Formula & Space group & Case & Functional & Remark & Result \\
\hline
SrCuSe$_{2}$O$_{6}$(100) slab & C2/c & O-terminated, with Se beneath & r2SCAN & - & occupied surface-state level above the bulk VBM 0.16 eV; direction-averaged surface stress (tensile positive) 0.5 N/m \\
Th4Ge3S & I4/mmm & - & r2SCAN & - & intermediate-to-maximum principal plasma frequency ratio 1; solar absorptance of a flat surface 56 %; daylight transmittance at a film thickness of 10 nm 35 %; plasmonic quality factor −ε$_{1}$/ε$_{2}$ at 633 nm 0.00; reflectivity at 633 nm 42 %; polarised reflectance contrast ΔR at 633 nm 3 points \\
half-Heusler PbPtHf(110) slab & - & 4.5 Å slab & HISS & - & calculated lowest direct band-gap energy E$_{dir}$ 0.547 eV \\
ordered crystalline ZnGaInO$_{4}$ & - & migration of the W interstitial, q=+4 & RPA+ on r2SCAN's orbitals & In r2SCAN a form with the displaced host atom further from the guest, or the host further rearranged, lies up to 0.8 eV below the lowest compact form; this method missed its lab check & activation energy for migration along [0 1 0] 1.25 eV \\
cobalt nickel silicide CoNi$_{3}$Si$_{4}$ & Pmc2$_{1}$ & - & PBEsol & - & N(E) within ~0.4 eV of E$_{F}$ 0.285 states/eV per atom \\
double perovskite CrMn$_{2}$SbO$_{6}$ & - & - & r2SCAN+U & - & mean atomic spin moment of manganese including its induced spin density 5 μ_B; mean atomic spin moment of chromium including its induced spin density 3 μ_B \\
molybdenum aluminum gallium antimonide Mo$_{3}$AlGa$_{2}$Sb$_{3}$ & Fmm2 & - & PBEsol & - & average volume per atom 16.9 Å³ per atom \\
Ni-Cu-Al compound Ni$_{2}$CuAl & I4/mmm & (001) in-plane biaxial strain of +0.5% & rev-vdW-DF2 & - & N(E) within ~0.2 eV of E$_{F}$ 0.318 states/eV per atom; ⟨v$_{F}$⟩ 6.943 10⁵ m/s; E(ε) − E(0) 0.177 meV per atom; mean in-plane normal stress in the tension-positive convention 0.684 GPa \\